Within r²SCAN, the (001) orthorhombic Sc7AsS5 surface in Cmcm, No. 63 (top layer half a layer of S, then Sc and S) is found to have a vacuum work function of 3.52 eV.

Within GAM, the (110) cubic MgZrZn2 surface in Fm-3m, No. 225 (11.5 Å film) is found to have a vacuum work function of 4.16 eV.

A (111)-oriented slab of Cu2P (about 12 Å thick, with Pd for the outermost Cu) was studied in HLE17, where its vacuum work function equals 5.26 eV.

Within GGA-PBEsol, the (20-9) surface of Ti10O19 in C2/m is found to have a vacuum work function of 4.32 eV.